Crystal; Space group; Case; Theory; Remark; Result; measured
Sc2GeTe; P-3m1, No. 164; -; LDA; doubtful: it includes the strain energy of another functional's geometry; energy relative to the P63/mmc order 145.1 meV/atom; -
LaRhPdSbAs; P4/nmm; -; r2SCAN; -; "nearest neighbours (Rh–As) 2.43 Å; nearest neighbours (Rh–Sb) 2.62 Å; nearest neighbours (Pd–As) 2.63 Å; nearest neighbours (La–Pd) 3.26 Å"; -
gadolinium(III) chloride; P63/m, No. 176; -; r2SCAN; -; Curie Weiss temperature 3.8 K; Curie-Weiss temperature = 2.6 K
V2Mn4Si5; Ibam, No. 72; double counting: fixed, kelvin: 600; PBEsol+DMFT at 600 K with a fixed double counting, paramagnetic; -; "paramagnet's gap by DMFT 0.0 eV; mass enhancement by DMFT 1.90; electronic heat capacity coefficient γ by DMFT, per formula unit 69.3 mJ/(mol K²); paramagnet's largest lasting local moment along one axis by DMFT 0.98 μB; largest instantaneous local moment along one axis by DMFT 2.12 μB"; -
CaIn5Pb2; P4/mmm, No. 123; -; PBEsol; -; magnetic moment 0.00 μB per atom; -
PbSe; Cmcm; (111) surface, ending in PbSe over PbSe; r²SCAN+rVV10; -; tensile surface stress averaged over directions 0.1 N/m; -
ScGaTeO6; P-31c, No. 163; -; r2SCAN; -; "energy above hull 23 meV/atom; cohesive energy 5.07 eV/atom; density 5.59 g/cm³; formation energy with spin-orbit coupling -2.155 eV/atom"; -
C12H15ClO3S; C2, No. 5; -; r²SCAN+rVV10; -; volume 9.6 Å³ per atom; -